First-principles data

Zr2AgAl in P4/mmm was studied in HISS, where its volume of the conventional unit cell (4 atoms) equals 77.67 Å³. perovskite lanthanum scandate was studied in PET-OMat-S (machine-learned potential), where its volume of the conventional unit cell (Z = 4) equals 271.4 Å³. Within Stillinger-Weber (force field), HgZnSe2 in P3m1 is found to have a volume of the conventional unit cell of 101.1 Å³, a number of formula units Z of 1 and a volume per atom of 25.27 Å³. Within rev-vdW-DF2, MgPt2Te6 in P-3m1 is found to have a volume of the conventional unit cell (Z = 1) of 233.5 Å³. Within optB88-vdW, SrTlO6Br in P312 is found to have a volume of the conventional unit cell of 137.3 Å³ and a number of formula units Z of 1. Within HSEsol, vanadium(V) oxide in P4/n is found to have a volume of the conventional unit cell (Z = 2) of 179.1 Å³ and a volume per atom of 12.79 Å³. Within r2SCAN+rVV10, GeSc4STe6 in P-3m1 is found to have a volume of the conventional unit cell (12 atoms) of 333.9 Å³. Within PBEsol, ZnS in P63mc is found to have a volume of the conventional unit cell of 615.1 Å³ and a number of formula units Z of 16. Within PET-OMat-S (machine-learned potential), AlFe3O6 in R3 is found to have a volume of the conventional unit cell (hexagonal axes, 30 atoms) of 302.8 Å³. Within r2SCANh, barium cadmium tantalate in P-3m1 is found to have a volume of the conventional unit cell (Z = 1) of 216.9 Å³. Ba2HfZrN4 in I-4 was studied in optB88-vdW, where its volume of the conventional unit cell (16 atoms) equals 315.0 Å³. Within HSE06, ZrSi2O6 in C2/c is found to have a volume of the conventional unit cell of 960.5 Å³ and a number of formula units Z of 8. Within r2SCAN, La2Ni3 in Cmce is found to have a volume of the conventional unit cell (20 atoms) of 379.0 Å³. Within r2SCAN, CsAuO in Cmcm is found to have a volume of the conventional unit cell of 369.7 Å³ and a number of atoms in the cell of 12. Within PBEsol, Si13C in I-4m2 is found to have a volume of the conventional unit cell (28 atoms) of 516.5 Å³. Ga2SeS in P-6m2 was studied in vdW-DF-C09, where its volume of the conventional unit cell equals 185.2 Å³ and its number of formula units Z equals 2. Mg4Hf4SbAs3 in Amm2 was studied in r2SCAN, where its volume of the conventional unit cell equals 499.5 Å³ and its number of formula units Z equals 2. Ac2CuTcO6 in P2_1/c was studied in r2SCAN+rVV10, where its volume of the conventional unit cell equals 257.2 Å³, its number of formula units Z equals 2 and its volume per atom equals 12.86 Å³. Ni5Ga3 in Cmmm was studied in r2SCAN, where its volume of the conventional unit cell (16 atoms) equals 184.0 Å³. magnesium germanium nitride in P3m1 was studied in PBEsol, where its volume of the conventional unit cell (Z = 1) equals 47.92 Å³ and its volume per atom equals 11.98 Å³. Within PBE, NaLi5Sb2 in P3m1 is found to have a volume of the conventional unit cell (8 atoms) of 171.9 Å³. CsCuO in Cmcm was studied in HSE06, where its volume of the conventional unit cell equals 324.9 Å³ and its number of atoms in the cell equals 12. NdPt2 in Fd-3m was studied in HSEsol, where its volume of the conventional unit cell (24 atoms) equals 451.4 Å³ and its volume per atom equals 18.81 Å³. V2NbSi2 in P4/mbm was studied in LDA, where its volume of the conventional unit cell (10 atoms) equals 135.1 Å³.